compound & symmetry & functional & remark & result \\
\hline
UGeAs & #129 & r²SCAN & - & total magnetic moment per formula unit 0.00 μB \\
Ni$_{7}$Mn$_{3}$Ge$_{2}$ & #139 & r²SCAN & - & total magnetic moment per formula unit 15.39 μB \\
Ga$_{7}$K$_{2}$Te & #166 & r²SCAN+rVV10 & - & net magnetic moment 0.00 μB per formula unit \\
FePt9Cu2 & P4/mmm & SOGGA & another spin order may be lower & magnetic moment per formula unit 4.02 μB \\
BaPdPb6 & I4/m & r²SCAN & - & total magnetic moment per formula unit 0.00 μB \\
LaIn3S6 & P21/m & HSE06 & - & net magnetic moment 0.00 μB/formula unit \\
SbSeBr & P321 & r²SCAN+D4 & - & total spin moment per formula unit 0.00 μB \\
Ga$_{2}$Te$_{5}$N$_{2}$H$_{4}$ & #1 & HSE06+D3 & - & net moment per formula unit 0.00 μB \\
NbFeCl$_{6}$ & #5 & r²SCAN+U+rVV10 & - & magnetic moment per formula unit 3.00 μB \\
W$_{7}$KSi$_{6}$N$_{18}$ & #12 & r²SCAN & the magnetic order is undecided & total magnetic moment 0.98 μB per formula unit \\
PuFeRbS$_{3}$ & #11 & r²SCAN+rVV10 & - & total magnetic moment per formula unit 1.00 μB \\
Ni$_{8}$Zr & #139 & N12 & - & net magnetic moment 1.32 μB per formula unit \\